With r²SCAN, we obtain for La2ScIr3Ge4 in P-4m2 a Sc quadrupolar coupling constant C_Q (absolute value) of 12.3 MHz and a highest Sc NQR frequency of 2.64 MHz.
With r2SCAN+rVV10, we obtain for C6H8ClCuN2 in C2/c a Cl quadrupolar coupling constant C_Q (absolute value) of 12.5 MHz and a highest Cl NQR frequency of 6.38 MHz.
Calculations on Ni2BiTe (nickel bismuth telluride) in P-6m2 with r²SCAN yield a Bi quadrupolar coupling constant C_Q (absolute value) of 281 MHz and a highest Bi NQR frequency of 46.9 MHz.
Calculations on LaNiO4 in P-1 with r2SCAN+U yield a Ni quadrupolar coupling constant C_Q (absolute value) of 36.7 MHz and a highest Ni NQR frequency of 18.6 MHz.
With r²SCAN, we obtain for ScCoIr2B2 (scandium cobalt iridium boride) in Cmmm a Co quadrupolar coupling constant C_Q (absolute value) of 4.79 MHz and a highest Co NQR frequency of 1.02 MHz.
Calculations on InNaP2S6 in Fdd2 with r2SCAN+rVV10 yield an In quadrupolar coupling constant C_Q (absolute value) of 20.6 MHz, a highest In NQR frequency of 3.33 MHz, an electric field gradient V_zz at P of 0.62 ×10²¹ V/m² and an EFG asymmetry (P) of 0.95.
Calculations on intermetallic LaZnAl3 in I4mm with r²SCAN yield a Zn quadrupolar coupling constant C_Q (absolute value) of 0.510 MHz and a highest Zn NQR frequency of 0.153 MHz.
Calculations on PdK3HS2O6Cl2 in Cmc21 with r²SCAN yield a S quadrupolar coupling constant C_Q (absolute value) of 14.8 MHz, a highest S NQR frequency of 7.64 MHz, an electric field gradient V_zz at Cl of 12.9 ×10²¹ V/m², an EFG asymmetry (Cl) of 0.23, a Cl quadrupolar coupling constant C_Q (absolute value) of 25.5 MHz and a highest Cl NQR frequency of 12.9 MHz.
Calculations on La2Pt6GaB (lanthanum platinum gallium boride) in I4mm with r²SCAN yield a Ga quadrupolar coupling constant C_Q (absolute value) of 17.8 MHz, a highest Ga NQR frequency of 8.91 MHz, an electric field gradient V_zz at B of -0.73 ×10²¹ V/m², an EFG asymmetry (B) of 0.00, a B quadrupolar coupling constant C_Q (absolute value) of 0.721 MHz and a highest B NQR frequency of 0.360 MHz.
With r²SCAN, we obtain for intermetallic La2MgAl7 in P-4m2 a Mg quadrupolar coupling constant C_Q (absolute value) of 5.39 MHz and a highest Mg NQR frequency of 1.62 MHz.
Calculations on C15H11CrNO3 in P-1 with r2SCAN+rVV10 yield a Cr quadrupolar coupling constant C_Q (absolute value) of 12.5 MHz and a highest Cr NQR frequency of 6.26 MHz.
With r²SCAN, we obtain for intermetallic Zr6TiPd in I4/mmm a Pd quadrupolar coupling constant C_Q (absolute value) of 61.0 MHz and a highest Pd NQR frequency of 18.3 MHz.
With r2SCAN+rVV10, we obtain for C13H11NO3S in P-1 a S quadrupolar coupling constant C_Q (absolute value) of 9.94 MHz and a highest S NQR frequency of 5.02 MHz.
With r2SCAN+rVV10, we obtain for K2InI3 (potassium indium iodide) in Immm an In quadrupolar coupling constant C_Q (absolute value) of 16.8 MHz and a highest In NQR frequency of 2.80 MHz.
Calculations on intermetallic ZrPd14In in P4/mmm with r²SCAN yield an In quadrupolar coupling constant C_Q (absolute value) of 15.9 MHz and a highest In NQR frequency of 2.66 MHz.
With r²SCAN, we obtain for intermetallic VMnGa in P63/mmc a Mn quadrupolar coupling constant C_Q (absolute value) of 27.2 MHz, a highest Mn NQR frequency of 8.16 MHz, an electric field gradient V_zz at Ga of 5.68 ×10²¹ V/m², an EFG asymmetry (Ga) of 0.00, a Ga quadrupolar coupling constant C_Q (absolute value) of 23.5 MHz and a highest Ga NQR frequency of 11.7 MHz.